DFT results

Calculations on CdCaNa2F6 [#14] with r²SCAN yield an electron effective mass at 7° from c* of 0.61 mₑ and an electron effective mass perpendicular to that direction of 0.60 mₑ.
Calculations on C13H12N4O3S [#11] with r2SCAN+rVV10 yield a me* along b of 14 mₑ and a conduction-band effective mass along a of 17 mₑ.
With r2SCAN+rVV10, we obtain for Cs2GeTeS2 [C2/m] an electron mass parallel to the c-axis of 1.4 mₑ, an electron effective mass perpendicular to the bc plane of 3.0 mₑ and a me* along b of 3.5 mₑ.
With r²SCAN, we obtain for CaBi2O6Te [#146] a me* in the ab plane of 0.71 mₑ and an electron mass parallel to the c-axis of 9.3 mₑ.
With r²SCAN, we obtain for RaH2F4 [#70] a conduction-band effective mass along a of 0.52 mₑ, an electron mass parallel to the c-axis of 0.52 mₑ and a me* along b of 0.53 mₑ.
Calculations on C14H12F2N6O2S [P-1] with r2SCAN+rVV10 yield an electron effective mass at 8° from the b axis of 3.7 mₑ and a me* (5° from [100]) of 9.4 mₑ.
Calculations on PdRb2CsF5 [#127] with r²SCAN yield an electron mass parallel to the c-axis of 22 mₑ.
With r²SCAN, we obtain for MgScAlS4 [Imma] a conduction-band effective mass along a of 0.39 mₑ, a me* along b of 0.50 mₑ and an electron mass parallel to the c-axis of 0.57 mₑ.
With r²SCAN, we obtain for Cu2Ca3O5 [#71] a me* along b of 1.8 mₑ, an electron mass parallel to the c-axis of 8.6 mₑ and a conduction-band effective mass along a of 18 mₑ.
With r2SCAN+rVV10, we obtain for NaFr2Sb [#194] a me* in the ab plane of 0.13 mₑ and an electron mass parallel to the c-axis of 0.17 mₑ.
Calculations on matlockite-type BaHCl with r²SCAN yield a me* in the ab plane of 0.48 mₑ and an electron mass parallel to the c-axis of 0.80 mₑ.
Calculations on AgBeAsO4 [I-4] with r²SCAN yield a me* in the ab plane of 0.41 mₑ and an electron mass parallel to the c-axis of 0.43 mₑ.
Calculations on Sr2FeSbO6 [I4/m] with r2SCAN+U yield a me* in the ab plane of 1.4 mₑ and an electron mass parallel to the c-axis of 3.8 mₑ.
Calculations on C12H17NO3S [#2] with r2SCAN+rVV10 yield an electron effective mass me* at 8° to [1−10] of 10 mₑ and an electron effective mass me* at 19° to [10−1] of 11 mₑ.
With r2SCAN+U+rVV10, we obtain for RbNiScCl6 [P312] a me* in the ab plane of 17 mₑ and an electron mass parallel to the c-axis of 48 mₑ.
Calculations on Y3PrS6 [#11] with r²SCAN yield a me* along b of 0.43 mₑ, an electron effective mass at 10° from c* of 0.93 mₑ and a me* (10° from [100]) of 1.5 mₑ.